Crystal; Space group; Theory; Result
LaBi4ScO9 (lanthanum bismuth scandium oxide); Cm, No. 8; GGA-PBEsol; cell volume (Z = 2) 456.0 Å³
Ba4HfZrSi4O16; P4; SevenNet-0 (machine-learned potential); "cell volume 412.9 Å³; number of formula units Z 1"
Sc-Zr compound ScZr3; Pm-3m, No. 221; r²SCAN; "cell volume 93.68 Å³; number of atoms in the cell 4; volume per atom 23.42 Å³"
gamma-TiAl; P4/mmm; MEAM (force field); "cell volume 33.10 Å³; number of formula units Z 1"
NbW2SnSi5 (niobium tungsten tin silicide); Cm, No. 8; PET-OMat-S (machine-learned potential); cell volume (Z = 2) 271.6 Å³
Si1 Sn1; Cm, No. 8; PW91; "cell volume 676.9 Å³; number of formula units Z 12"
Mg3Pd2In; P4/mmm; r²SCAN; cell volume (Z = 1) 107.4 Å³
full-Heusler LiPd2Ge; -; PET-OMat-S (machine-learned potential); "cell volume 225.3 Å³; number of formula units Z 4"
He2 Mo1 S2; P3m1, No. 156; r2SCAN+rVV10; "cell volume (Z = 1) 99.85 Å³; volume per atom 19.97 Å³"
CsK3Sc4Te8 (cesium potassium scandium telluride); Imm2, No. 44; GGA-PBEsol; "cell volume 1032 Å³; number of formula units Z 2"
Y4CoTe3 (yttrium cobalt telluride); Cmmm, No. 65; SevenNet-l3i5 (machine-learned potential); "cell volume 453.8 Å³; number of formula units Z 2"
AgNbF6 (silver niobium fluoride); R-3, No. 148; r²SCAN; "cell volume (hexagonal axes) 386.9 Å³; number of atoms in the cell 24"
bulk Janus 3R-MoSSe; -; PET-MAD-S 1.6+D3(BJ) (machine-learned potential); cell volume (hexagonal axes, 9 atoms) 172.4 Å³
Pd-Cu-Ag compound Pd4CuAg; C2/m, No. 12; PET-OMAD-S (machine-learned potential); "cell volume 172.9 Å³; number of atoms in the cell 12"
Mg2PbHgTe4 (magnesium lead mercury telluride); P3m1, No. 156; GGA-PBEsol; "cell volume 291.8 Å³; number of atoms in the cell 8"
Mo2Si; P4/nmm; GGA-PBEsol; "cell volume 88.22 Å³; number of atoms in the cell 6"